Calculated properties

[r2SCAN] triclinic Zr3V4Fe2 [P-1]: bulk modulus = 120 GPa
[r2SCAN] tetragonal Fe2PtGe [P4/mmm]: bulk modulus = 170 GPa
[PET-OMat-S (machine-learned potential)] tetragonal ordered Al2Sn0.5Si0.5Te [I-4]: bulk modulus = 46 GPa
[r2SCAN+rVV10] orthorhombic Na3SI [Pnma]: bulk modulus = 23 GPa
[r2SCAN] trigonal PrAlTeO6 [P-31c]: bulk modulus = 156 GPa
[r2SCAN] Pd7Pt6Cu19 [P4/mmm]: bulk modulus = 186 GPa
[r2SCAN] tetragonal Na5Ca2 [I4/mmm]: bulk modulus = 9 GPa
[r2SCAN] rhombohedral BaSr8Ca18O27 [R-3m]: bulk modulus = 106 GPa
[r2SCAN] NiPt2Zn [P4/mmm]: bulk modulus = 213 GPa
[PET-OMat-S (machine-learned potential)] trigonal ordered CdBeSe0.5Te1.5 [P3m1]: bulk modulus = 44 GPa
[r2SCAN+rVV10] triclinic C12H12F12 [P-1]: bulk modulus = 13 GPa
[r2SCAN] tetragonal ScMnCu4In2 [P4/mmm]: bulk modulus = 108 GPa
[PBEsol] hexagonal Hf3In3Al2 [P-62m]: bulk modulus = 101 GPa
[r2SCAN] orthorhombic LaCr2B6 [Immm]: bulk modulus = 194 GPa
[r2SCAN+rVV10] tetragonal La4ZrAs5 [I4]: bulk modulus = 77 GPa
[r2SCAN+rVV10] monoclinic C15H10AgN5O4 [P21]: bulk modulus = 17 GPa
[r2SCAN+rVV10] monoclinic CrMo2Te2Se4 [Pc]: bulk modulus = 44 GPa
[r2SCAN] rhombohedral bismuth scandate [R3c]: bulk modulus = 84 GPa
[r2SCAN] tetragonal MnPd14Au [P4/mmm]: bulk modulus = 177 GPa
[r2SCAN] MgMn2Pd5 [I4/mmm]: bulk modulus = 140 GPa
[r2SCAN+rVV10] triclinic C24H20N2O12 [P-1]: bulk modulus = 23 GPa
[r2SCAN] orthorhombic ScVP [Pnma]: bulk modulus = 137 GPa
[r2SCAN+rVV10] Ag3HfTe4 [P-43m]: bulk modulus = 19 GPa
[r2SCAN] trigonal NaCa6Mn7Te14 [P-3]: bulk modulus = 45 GPa
[r2SCAN] Ba2CeCdO5 [Ima2]: bulk modulus = 89 GPa
[PBEsol] trigonal WAlN2 [P3m1]: bulk modulus = 253 GPa
[r2SCAN] CoBe5 [F-43m]: bulk modulus = 154 GPa
[r2SCAN] rhombohedral SrZrTiTaN4 [R3m]: bulk modulus = 224 GPa
[r2SCAN+rVV10] monoclinic CsKTe5 [Cm]: bulk modulus = 18 GPa
[r2SCAN] ZrTa3Re4 [P4/mmm]: bulk modulus = 268 GPa
[r2SCAN] vysotskite (palladium sulfide): bulk modulus = 124 GPa
[r2SCAN] tetragonal Pd5BH4 [I4/m]: bulk modulus = 152 GPa